Calculated properties

## Hf₄V₄SiGe₃ (space group Amm2)
MACE-MPA-0 (machine-learned potential) results
volume of the unit cell: 395.5 Å³
number of formula units Z: 2